First-principles data

Crystal; Symmetry; Case; Theory; Volume per atom [Å3/atom]
Sc0.75Hf0.25CoGe; #62; random substitutional alloy; r2SCAN; 15